{"formula": "ε-Bi2O3", "sg": "Pccn", "case": "C on O's site, site 8e at 0.13 0.06 0.83", "xc": "r2SCAN with HSE06 band edges", "remark": "further charges may be stable", "ZPL position for hole capture by a center of charge -2 [eV]": 2.17, "Franck–Condon shift for hole capture at charge -2 [eV]": 0.66, "mean phonon energy of the q → q + 1 hole-capture transition with q = -2 [meV]": 38, "lower-bound Huang-Rhys factor for capture of a hole by the defect with charge -2": 17.6, "classical activation energy for non-radiative capture of a hole by the defect with charge -2 [eV]": 0.86, "PL band maximum ħω_max for radiative capture of a VBM hole in charge state -2 [eV]": 1.51}
{"formula": "LaPtAuAl5", "sg": "Imm2", "xc": "DFT (r2SCAN)", "product of resistivity and electron mean free path along the least favourable axis [×10⁻¹⁶ Ω m²]": 21.4}
{"formula": "KGaH2", "sg": "#63", "xc": "DFT (r2SCAN)", "single-crystal elastic constant C44 [GPa]": 10.9, "single-crystal elastic constant C55 [GPa]": 23.4, "single-crystal elastic constant C66 [GPa]": 4.4}
{"formula": "CdAg3", "sg": "Pm-3m", "xc": "DFT (r2SCAN)", "bulk modulus K [GPa]": 96}
{"formula": "P4/mmm Ba2Nb5O9(001) on Cmcm SnSe(010)", "xc": "r2SCAN+rVV10", "remark": "this method failed a lab check: work of separation", "interface separation energy [J/m^2]": 1.04}
{"formula": "SmPdSb", "sg": "#194", "xc": "DFT (r2SCAN)", "number of 5d electrons per samarium atom in filled states": 2.0, "centroid of the occupied Sm 5d PDOS (E_F = 0) [eV]": -2.97, "number of 4d electrons per palladium atom in filled states": 9.4, "centroid of the occupied Pd 4d PDOS (E_F = 0) [eV]": -3.55, "number of 5s electrons per antimony atom in filled states": 1.5, "centroid of the occupied Sb 5s PDOS (E_F = 0) [eV]": -10.35}
{"formula": "Sr2ZnNi2(PO4)4", "sg": "#1", "xc": "r2SCAN+U", "effective density of states at the valence band edge at 300 K [cm⁻³]": 3.3e+20, "spacing between the uppermost valence band and the next one of like spin [eV]": 0.21, "absolute VBM↑–VBM↓ separation [eV]": 0.12}
{"formula": "ordered W0.5Mo0.5O2", "sg": "#2", "xc": "Boltzmann equation in the hybrid HSE06", "coherence fraction κ_C/κ_L at 300 K (HSE06, BTE) [%]": 0.84, "HSE06-BTE average phonon linewidth normalized by frequency at 300 K [%]": 0.77}
{"formula": "Ba2TaTiO6", "sg": "#123", "xc": "DFT (PBEsol)", "elastic constant C33 [GPa]": 327.1, "elastic constant C44 [GPa]": 102.7, "ν_VRH": 0.249, "longitudinal wave speed c_L in a polycrystal [km/s]": 6.582, "polycrystalline shear wave velocity [km/s]": 3.807, "elastic-constant Debye temperature T_D [K]": 534.2}
{"formula": "A15 Mo3Sn", "sg": "#223", "xc": "PBEsol + SOC", "temperature coefficient of resistivity at 300 K [% per K]": 0.37, "77 K resistivity [uOhm cm]": 2.3, "electrical resistivity ρ at 300 K of a 8 nm wire oriented along the most favourable of the three axes [uOhm cm]": 31, "current-weighted average electron MFP ⟨ℓ⟩ at 300 K [nm]": 5.8, "transport relaxation time τ_tr (Drude model, 300 K) [fs]": 10, "electronic thermal conductivity from the Wiedemann–Franz law at 300 K [W/m·K]": 41}
{"formula": "CsTlCu2I4", "sg": "#23", "xc": "r2SCAN+rVV10", "I quadrupolar coupling magnitude [MHz]": 454, "I NQR frequency ν_NQR (highest line) [MHz]": 129}
{"formula": "Zn3AlCrN4", "sg": "#10", "xc": "DFT (r2SCAN)", "largest atomic magnetic moment [μ_B]": 2.58, "magnetization [T]": 0.00, "magnetic energy difference ΔE = E_other − E_FM (lowest-energy other order) [meV per magnetic atom]": -2}